Calculations on a P-43n Ag₃PO₄(110)/Fd-3m CoAl₂O₄(110) junction with r²SCAN+rVV10 yield a work of separation of 1.70 J/m², a shortest distance across of 1.82 Å and an interface dipole of -1.10 eV.
Calculations on a Cmcm YGe(001)/P-3m1 Ge₂Sb₂Te₅(0001) junction with r²SCAN+rVV10 (remark: this method failed a lab check: work of separation) yield a work of separation of 0.854 J/m².